r²SCAN+rVV10 run on C7H14N4O5S (P1) finished: conventional cell volume (31 atoms) = 257.6 Å³